Simulation summary

When Ba6Ti5GeO18 [Amm2] is calculated with r2SCAN+rVV10, the density is 6.23 g/cc, the decomposition energy (negative if stable) is 19 meV per atom and the E_coh is 6.42 eV atom⁻¹.
When CsBrCl [I4/mmm] is calculated with r2SCAN+rVV10, the density is 3.46 g/cc, the decomposition energy (negative if stable) is 20 meV per atom and the E_coh is 2.76 eV atom⁻¹.
When orthorhombic rubidium hydroxide [Ima2, orthorhombic] is calculated with r2SCAN, the density is 3.80 g/cc, the decomposition energy (negative if stable) is 32 meV per atom and the E_coh is 3.35 eV atom⁻¹. In the lab, RbOH (P21/m) shows a density of 3.203 g/cm³ (284 K).
We ran r2SCAN on rhombohedral MgVO₃ [R3c, rhombohedral] and found that its density is 4.19 g/cc, its E_coh is 5.74 eV atom⁻¹ and its density of states at the Fermi energy is 0.239 per eV per atom.
When calcium carbonate-IIIb is calculated with r2SCAN, the density is 2.77 g/cc and the E_coh is 6.07 eV atom⁻¹. In the lab, CaCO3 (R-3c) shows a cohesive energy of 2849.3 kJ/mol, or 5.9062 eV per atom (298 K, enthalpy of atomisation at 298.15 K). In the lab, CaCO3 (phase not stated) shows a density of 2700 kg/m³ (biological mineral).
We ran PBE on tetragonal PdPtAu₂Zn₄ [P4/mmm, tetragonal] and found that its density is 12.99 g/cc, its decomposition energy (negative if stable) is 25 meV per atom, its E_coh is 2.84 eV atom⁻¹ and its density of states at the Fermi energy is 0.39 per eV per atom.
We ran PBEsol on La4Pt2Au [I-42d] and found that its density is 10.13 g/cc and its density of states at the Fermi energy is 1.21 per eV per atom.
We ran r2SCAN on tetragonal CsCaTaO₄ [I-4, tetragonal] and found that its density is 3.85 g/cc, its decomposition energy (negative if stable) is 118 meV per atom and its E_coh is 6.04 eV atom⁻¹.
We ran r2SCAN+rVV10 on LaRhSe [P213] and found that its density is 7.71 g/cc and its E_coh is 5.53 eV atom⁻¹.
When CsCuBr2 [I-42d] is calculated with r2SCAN, the density is 4.58 g/cc, the decomposition energy (negative if stable) is 47 meV per atom and the E_coh is 2.99 eV atom⁻¹.
When rhombohedral Cr₃VS₆ [R3, rhombohedral] is calculated with r2SCAN, the density is 3.85 g/cc, the decomposition energy (negative if stable) is 24 meV per atom and the E_coh is 4.35 eV atom⁻¹.
We ran r2SCAN+rVV10 on rock-salt yttrium(III) nitride and found that its density is 5.87 g/cc, its decomposition energy (negative if stable) is -345 meV per atom and its E_coh is 6.61 eV atom⁻¹. Measurements on it find a density of 5.9 g/cm³ (cubic, theoretical (fully dense) density) and a cohesive energy of 1197 kJ/mol (heats of formation).
When cubic W₃Ni [Pm-3m, cubic] is calculated with PBEsol, the density is 17.61 g/cc, the mean nearest-neighbour distance is 2.730 Å, the lattice constant a is 3.861 Å and the average W-site bond length (12 nearest neighbors) is 2.730 Å.
When (HF)3(NF3) [P1] is calculated with r2SCAN+D3, the density is 1.75 g/cc.
When rhombohedral manganese(II) carbodiimide [R-3m, rhombohedral] is calculated with r2SCAN, the density is 3.46 g/cc and the E_coh is 5.41 eV atom⁻¹.
When rhombohedral Na₂Au₃TlAs₂ [R-3m, rhombohedral] is calculated with r2SCAN, the density is 8.71 g/cc, the E_coh is 2.87 eV atom⁻¹ and the density of states at the Fermi energy is 0.03 per eV per atom.
When Ta4O7Cl5 [Cmmm] is calculated with r2SCAN, the density is 3.40 g/cc, the decomposition energy (negative if stable) is 30 meV per atom and the E_coh is 6.13 eV atom⁻¹.
We ran r2SCAN on tetragonal zirconium diarsenide [P4/nmm, tetragonal] and found that its density is 6.92 g/cc, its decomposition energy (negative if stable) is 25 meV per atom, its E_coh is 4.74 eV atom⁻¹ and its density of states at the Fermi energy is 0.33 per eV per atom.
When TiSnF8 [Pmn21] is calculated with r2SCAN+rVV10, the density is 4.15 g/cc, the decomposition energy (negative if stable) is 36 meV per atom and the E_coh is 4.67 eV atom⁻¹.
When orthorhombic Li₈MgGe [Pmm2, orthorhombic] is calculated with PBE, the density is 1.37 g/cc, the decomposition energy (negative if stable) is 34 meV per atom, the E_coh is 1.95 eV atom⁻¹ and the density of states at the Fermi energy is 0.30 per eV per atom.
We ran PBEsol on cubic Co₂ZrIn [Fm-3m, cubic] and found that its density is 9.09 g/cc and its density of states at the Fermi energy is 0.38 per eV per atom.
We ran PBEsol on rhombohedral Ta₂Ga₆SnC [R-3m, rhombohedral] and found that its density is 8.80 g/cc and its density of states at the Fermi energy is 0.43 per eV per atom.
When hexagonal KAu₂Zn₃ [P6/mmm, hexagonal] is calculated with LDA, the density is 9.22 g/cc and the density of states at the Fermi energy is 0.25 per eV per atom.
We ran r2SCAN+U on monoclinic Li₅Co₂MnO₈ [C2/m, monoclinic] and found that its density is 4.32 g/cc and its decomposition energy (negative if stable) is 41 meV per atom.
We ran r2SCAN+rVV10 on trigonal TlY(CN₂)₂ [P-3m1, trigonal] and found that its density is 4.82 g/cc, its decomposition energy (negative if stable) is 158 meV per atom and its E_coh is 5.68 eV atom⁻¹.
We ran r2SCAN on NaPaO3 [R-3] and found that its density is 6.39 g/cc, its decomposition energy (negative if stable) is 81 meV per atom and its E_coh is 6.43 eV atom⁻¹.
When orthorhombic perovskite yttrium orthoscandate is calculated with PBE, the density is 4.84 g/cc and the E_coh is 7.07 eV atom⁻¹. In experiments on YScO3 (Pnma), the density is 4.931 g/cm³ (perovskite, from unit-cell volume).
We ran PBE on BeB5P3 [P-42m] and found that its density is 2.87 g/cc, its E_coh is 5.12 eV atom⁻¹ and its density of states at the Fermi energy is 0.02 per eV per atom.
We ran PBE on trigonal GST225 and found that its density is 6.07 g/cc, its decomposition energy (negative if stable) is 4 meV per atom and its E_coh is 2.88 eV atom⁻¹. In experiments on it, the density is 6.35 g/cm³ (trigonal, single crystal, X-ray density).
When trigonal SnSeS [P3m1, trigonal] is calculated with r2SCAN, the density is 4.88 g/cc, the decomposition energy (negative if stable) is 14 meV per atom and the E_coh is 3.36 eV atom⁻¹.
When monoclinic NaLiMn₂O₄ [C2/m, monoclinic] is calculated with r2SCAN+rVV10, the density is 4.28 g/cc and the E_coh is 4.79 eV atom⁻¹.
We ran r2SCAN+U+rVV10 on monoclinic Ga(OH)₃·H₂O [Pc, monoclinic] (spin polarization neglected) and found that its density is 3.46 g/cc.